Computed values

[r2SCAN+U] triclinic Dy2Co(SO4)2(TeO3)2 (space group P-1, No. 2): μ_Co (excl. 4f moments) = 2.61 μB